Computed values

BiMgF5 (bismuth magnesium fluoride) in C2/c by r²SCAN (remark: has imaginary modes) → maximum imaginary frequency in the phonon spectrum (given as negative) -14 1/cm, highest lattice vibrational frequency 619 1/cm, maximum longitudinal phonon frequency at the Gamma point 616 1/cm
Bi2Pt2O7 (bismuth platinate) in Fd-3m by r²SCAN (remark: has imaginary modes) → maximum imaginary frequency in the phonon spectrum (given as negative) -16 1/cm, highest lattice vibrational frequency 656 1/cm
Nd5As2O10Cl in C2/m by r²SCAN (remark: has imaginary modes) → maximum imaginary frequency in the phonon spectrum (given as negative) -35 1/cm, highest lattice vibrational frequency 766 1/cm, maximum longitudinal phonon frequency at the Gamma point 765 1/cm
SrPd2Bi2 in P4/nmm by r²SCAN+rVV10 (remark: has imaginary modes) → maximum imaginary frequency in the phonon spectrum (given as negative) -37 1/cm, highest lattice vibrational frequency 165 1/cm
BaLa2Cr2TiO9 in Cmmm by r²SCAN+U (remark: has imaginary modes) → maximum imaginary frequency in the phonon spectrum (given as negative) -152 1/cm, highest lattice vibrational frequency 798 1/cm
K2LiIrCl6 in P-3m1 by r²SCAN+rVV10 (remark: has imaginary modes) → maximum imaginary frequency in the phonon spectrum (given as negative) -12 1/cm, highest lattice vibrational frequency 385 1/cm, maximum longitudinal phonon frequency at the Gamma point 385 1/cm
Ba1 Ca1 Fe1 O6 Sr1 in F-43m by r²SCAN+U (remark: has imaginary modes) → maximum imaginary frequency in the phonon spectrum (given as negative) -23 1/cm
Lu2TiO5 (lutetium titanium oxide) in C2/c by r²SCAN (remark: has imaginary modes) → maximum imaginary frequency in the phonon spectrum (given as negative) -121 1/cm, highest lattice vibrational frequency 733 1/cm, maximum longitudinal phonon frequency at the Gamma point 732 1/cm